{"formula": "Ag3SSe3V", "sg": "R3m", "xc": "r²SCAN+rVV10 shifted to the HSE06 gap", "calculated absorption onset relative to the band gap [eV]": 0.49, "direct absorption onset at α = 10 μm⁻¹ [eV]": 2.28, "α_direct at λ = 589 nm [per μm]": 3.3, "theoretical maximum power conversion efficiency of a 0.5 μm thick solar cell from direct absorption [%]": 16.1}
{"formula": "cubic BAs", "sg": "F-43m", "xc": "HSE06+D3", "formation energy [eV atom⁻¹]": -0.14}
{"formula": "Ca8Pd3Pt2", "sg": "Cmmm", "xc": "r2SCAN", "avg. Bader vol. (Ca) [Å^3]": 16.0, "avg. Bader vol. (Pd) [Å^3]": 38.4, "avg. Bader vol. (Pt) [Å^3]": 48.2}
{"formula": "K7(O2)6Cl", "sg": "R-3", "xc": "r2SCAN", "average electron effective mass [m0]": 14.00}
{"formula": "CuHf2Si2", "sg": "C2/m", "xc": "r2SCAN", "L*": 75, "CIE 1976 a* coordinate": -1, "CIELAB yellow-blue coordinate b*": 3, "C*": 3}
{"formula": "LuFeTeO6", "sg": "P-31c", "xc": "r²SCAN+U", "largest on-site spin moment (sphere-integrated) [μ_B]": 4.02}
{"formula": "WMnPt6", "sg": "P4/mmm", "xc": "r2SCAN", "D(E_F) [per eV per atom]": 0.51}
{"formula": "BaCo2GeP", "sg": "I4mm", "xc": "r2SCAN", "Co quadrupolar coupling magnitude [MHz]": 15.1, "highest Co NQR frequency [MHz]": 3.15, "EFG tensor eigenvalue V_zz for Ge [×10²¹ V/m²]": -2.18, "asymmetry parameter of the electric field gradient at Ge": 0.00, "Ge quadrupolar coupling magnitude [MHz]": 10.3, "highest Ge NQR frequency [MHz]": 1.72}
{"formula": "AgAlLa2", "sg": "P4/mmm", "xc": "r2SCAN", "(ρλ)_max (worst transport axis) [×10⁻¹⁶ Ω m²]": 26.4}
{"formula": "C3MnY3", "sg": "Cmcm", "xc": "r2SCAN", "net magnetization [μB/atom]": 0.00}
{"formula": "HfPb", "sg": "P4/nmm", "xc": "PBEsol", "net magnetization [μB/atom]": 0.00}
{"formula": "FeMg15", "sg": "P-6m2", "xc": "r2SCAN", "largest on-site spin moment (sphere-integrated) [μ_B]": 3.20}
{"formula": "Cs2EuO12V4", "sg": "P4/mmm", "xc": "r2SCAN", "EFG tensor eigenvalue V_zz for Cs [×10²¹ V/m²]": -5.10, "asymmetry parameter of the electric field gradient at Cs": 0.68, "Cs quadrupolar coupling magnitude [MHz]": 0.423, "highest Cs NQR frequency [MHz]": 0.086, "EFG tensor eigenvalue V_zz for V [×10²¹ V/m²]": -3.78, "asymmetry parameter of the electric field gradient at V": 0.95}
{"formula": "double perovskite Ca2MnO6W(001) surface", "case": "terminated by O over O and MnW, from the bulk band edges", "xc": "r²SCAN+U", "E_vac − E_CBM [eV]": 3.09}
{"formula": "2H-tungsten diselenide", "sg": "P63/mmc", "case": "Va_Se defect", "xc": "HSE06", "acceptor ionization energy (-/0) [eV]": 1.20, "(-/0) CTL below the CBM [eV]": 0.32}
{"formula": "NiGa2O4", "sg": "Imma", "xc": "r²SCAN+U", "formation energy [eV atom⁻¹]": -1.95}
{"formula": "B6Bi3PSb2", "sg": "P3m1", "xc": "PBEsol", "G_VRH [GPa]": 74.32, "VRH Young's modulus [GPa]": 177.8, "C11 [GPa]": 201.0, "C12 [GPa]": 51.91, "C13 [GPa]": 35.10, "C33 [GPa]": 232.0}
{"formula": "BaGe2As2", "sg": "P42mc", "xc": "r²SCAN + spin-orbit coupling", "remark": "The undoped crystal's own electrons and holes change the coefficient by 10 μV/K or more up to 10¹⁸ per cm³ at 600 K and up to 10¹⁹ at 900 K, and the second set's often at heavier doping and lower temperature too. Those values hang on the gap, and on giving electrons and holes the same relaxation time. r2SCAN usually makes a gap too narrow. HSE06 gives these bands a gap of 0.69 eV", "Seebeck coefficient S of the undoped material at room temperature [uV/K]": -40, "Seebeck coefficient S of the undoped material at 600 K [uV/K]": -36, "Seebeck coefficient S of the undoped material at 900 K [uV/K]": -28}
{"formula": "NaLiHgSe2", "sg": "C2/m", "xc": "r²SCAN+rVV10", "E above hull [meV atom⁻¹]": 37, "E_coh per atom [eV atom⁻¹]": 2.67, "crystal density [g cm⁻³]": 5.32, "DFT+SOC formation energy [eV atom⁻¹]": -0.895}
{"formula": "Ge18Hf17", "sg": "P21", "xc": "PBEsol", "modulus of rigidity (G) [GPa]": 68, "Young's modulus of elasticity [GPa]": 173}
{"formula": "BS3Y", "sg": "P21/c", "xc": "r2SCAN", "energy separation ΔE to the next valence band [eV]": 0.05}
{"formula": "MgMn(SeO4)2", "sg": "I-4m2", "case": "at 300 K", "xc": "r²SCAN+U", "median mean free path (MFP) of heat-conducting phonons [nm]": 3.5, "median speed of heat-carrying phonons [km s⁻¹]": 2.4, "median relaxation time τ of the heat carriers [ps]": 1.2}
{"formula": "CaMnF5", "sg": "C2/c", "xc": "r²SCAN+U", "crystal density [g cm⁻³]": 3.11, "energy relative to the most stable decomposition products [meV atom⁻¹]": -3}
{"formula": "La4O19Re6(211) surface", "sg": "I23", "xc": "r²SCAN+rVV10", "specific surface energy [J/m^2]": 1.78}
{"formula": "ordered K0.5Li0.5FeBr4", "sg": "P-3", "xc": "r²SCAN+U+rVV10 shifted to the HSE06 gap", "refractive index at 589 nm (E ⊥ c)": 2.06, "real part of the refractive index for E ∥ c at 589 nm": 2.05}
{"formula": "AgGaTiZn", "sg": "Pmmm", "xc": "PBEsol", "lowest optical phonon frequency at Γ (imaginary shown as negative) [1/cm]": 96.61}
{"formula": "Y6Co2Ge", "sg": "Immm", "xc": "r2SCAN", "elastic tensor component C44 [GPa]": 33.8, "elastic tensor component C55 [GPa]": 21.6, "elastic tensor component C66 [GPa]": 29.4}
{"formula": "CaVP2O7", "sg": "P-1", "xc": "r²SCAN+U", "antiferromagnetic transition temperature [K]": 4.4, "mean-field ordering temperature [K]": 38, "paramagnetic Curie–Weiss temperature [K]": -32, "magnon bandwidth W [meV]": 3.8, "max. magnon speed [km s⁻¹]": 1.4, "smallest spin wave velocity [km s⁻¹]": 0.78}
{"formula": "AgRh3Zr8", "sg": "P4/mmm", "xc": "r2SCAN", "Zr 4d orbital occupancy per atom": 3.0, "E_F-referenced center of mass of the occupied Zr 4d partial DOS [eV]": -1.75, "Rh 4d orbital occupancy per atom": 8.3, "E_F-referenced center of mass of the occupied Rh 4d partial DOS [eV]": -3.03, "Ag 4d orbital occupancy per atom": 9.7, "E_F-referenced center of mass of the occupied Ag 4d partial DOS [eV]": -5.31}
{"formula": "Be3CdS3Te", "sg": "R3m", "xc": "HSEsol", "calculated band gap [eV]": 2.10}
{"formula": "MgPtGa", "sg": "P-6m2", "xc": "MACE-MPA-0 (machine-learned potential)", "formation energy [eV atom⁻¹]": -0.67}
{"formula": "Br2In2O5Ra3", "sg": "I4/mmm", "xc": "r2SCAN", "Br quadrupolar coupling magnitude [MHz]": 44.9, "highest Br NQR frequency [MHz]": 22.4}